Calculated properties

r²SCAN+rVV10 gives tetragonal AuAlAt$_{4}$ (space group I-4, No. 82) a nearest neighbours (Al–At) of 2.66 Å and a nearest neighbours (Au–At) of 2.87 Å.
DFT (r2SCAN) predicts that CaMg2Pd (space group Cmcm) has a spin polarisation of the current, negative for the minority spin of 0.00 %, a lowest plasma frequency of any direction of 4.49 eV, a highest plasma frequency of any direction of 6.27 eV, a resistivity times mean free path of 13.2 10⁻¹⁶ Ω m², a resistivity times mean free path, along the best axis of 10.1 10⁻¹⁶ Ω m² and a resistivity times mean free path, along the worst axis of 17.7 10⁻¹⁶ Ω m².
r²SCAN+rVV10 gives orthorhombic Ca$_{2}$CdBiP (space group Cmc2$_{1}$, No. 36) an energy above hull of 12 meV/atom, a cohesive energy of 3.31 eV/atom, a density of 5.30 g/cm³ and a formation energy with spin-orbit coupling of -0.928 eV/atom.
DFT (r2SCAN) gives orthorhombic CuZnPdO$_{4}$ (space group Imma, No. 74) (temperature: 300 K) a cubic forces at classical thermal displacements percent of harmonic of 16, a four phonon percent of heat carrying phonons scattering of 5 and a tunnelling percent of conductivity of 1.